monoclinic Ba2Pd(PO4)2 [C2/m] (T/K = 600) was studied in r2SCAN, where its lattice thermal conductivity κL in the a direction equals 1.7 W/mK, its phonon thermal conductivity along b equals 2.5 W/mK and its LTC along the c-axis equals 1.5 W/mK.

orthorhombic LaScTe3 [Pnma] (T/K = 300) was studied in r2SCAN+rVV10, where its lattice thermal conductivity κL in the a direction equals 1.5 W/mK, its phonon thermal conductivity along b equals 1.1 W/mK and its LTC along the c-axis equals 0.97 W/mK.

Within r2SCAN, monoclinic LaAsO3 [P2_1/c] (T/K = 600) is found to have a lattice thermal conductivity κL in the a direction of 1.4 W/mK, a phonon thermal conductivity along b of 2.1 W/mK and a LTC along the c-axis of 2.3 W/mK.

monoclinic ordered Ga0.125Al0.875N [Cm] (T/K = 300) was studied in r2SCAN, where its lattice thermal conductivity equals 140 W/mK, its monoisotopic lattice thermal conductivity equals 140 W/mK, its phonon thermal conductivity for a grain size of 100 nm equals 37 W/mK, its lattice thermal diffusivity αL equals 58 mm²/s, its volumetric heat capacity at constant volume equals 2.41 MJ/(m³ K) and its anharmonic phonon linewidth as a percentage of phonon frequency (weighted by heat capacity) equals 0.22.

Ba3Al2P4 [Pnma] (at 300 K) was studied in r2SCAN+rVV10, where its lattice thermal conductivity κL in the a direction equals 1.6 W/mK, its phonon thermal conductivity along b equals 2.2 W/mK and its LTC along the c-axis equals 1.8 W/mK.

Within r2SCAN, orthorhombic Au2O3 [Fdd2] (T/K = 300) is found to have a lattice thermal conductivity of 36 W/mK, a monoisotopic lattice thermal conductivity of 36 W/mK, a phonon thermal conductivity for a grain size of 100 nm of 14 W/mK, a lattice thermal diffusivity αL of 15 mm²/s, a volumetric heat capacity at constant volume of 2.39 MJ/(m³ K) and an anharmonic phonon linewidth as a percentage of phonon frequency (weighted by heat capacity) of 0.63.

Within r2SCAN, CuNbO3 [P21/c] (at 300 K) is found to have a lattice thermal conductivity of 3.3 W/mK, a monoisotopic lattice thermal conductivity of 3.3 W/mK, a phonon thermal conductivity for a grain size of 100 nm of 2.9 W/mK, a lattice thermal diffusivity αL of 1.1 mm²/s, a volumetric heat capacity at constant volume of 3.00 MJ/(m³ K) and an anharmonic phonon linewidth as a percentage of phonon frequency (weighted by heat capacity) of 3.7.

Within r2SCAN, CuZnF6 [R-3] (at 300 K) (remark: metallic, and in good metals electrons carry most of the heat; the lattice part leaves out scattering by electrons, so may be too high) is found to have a lattice thermal conductivity κL in the a direction of 5.0 W/mK, a phonon thermal conductivity along b of 5.0 W/mK and a LTC along the c-axis of 7.3 W/mK.